| crystal | system | theory | remark | result |
|---|---|---|---|---|
| a-Al2O3 | point defect Ti_Al | HSE06 | this method missed its lab check; a learned potential made the glass | σ of the vertical level E − E_V over sites, q = +1 → 0 0.46 eV; σ of the vertical level E − E_V over sites, q = 0 → +1 0.26 eV; σ of the vertical level E − E_V over sites, q = -1 → 0 0.68 eV |
| amorphous Y2O3 | Mo on Y's site | HSE06 | this method missed its lab check; a learned potential made the glass; often inside a band | σ of the vertical level E − E_V over sites, q = 0 → -1 0.07 eV |
| amorphous ZrO2 | interstitial Ni | HSE06 | this method missed its lab check; a learned potential made the glass | σ of the vertical level E − E_V over sites, q = +3 → +2 0.36 eV; σ of the vertical level E − E_V over sites, q = +2 → +1 0.36 eV; σ of the vertical level E − E_V over sites, q = +1 → +2 0.18 eV; σ of the vertical level E − E_V over sites, q = 0 → +1 0.47 eV |
| a-SiN1.333 | point defect Ru_i | HSE06 | this method missed its lab check in oxides; a learned potential made the glass; often inside a band | σ of the vertical level E − E_V over sites, q = +2 → +3 0.27 eV |